First-principles data

Calculations on Sc$_{2}$Rh$_{3}$Au$_{3}$ (P4mm) with r²SCAN yield a net magnetic moment of 0.0 μB per atom.